DFT results

crystal, space group, method, "longitudinal modulus, as AMSET was given it [GPa]"
AgAlTe2, I-42d, strained cells' stresses (r2SCAN), 70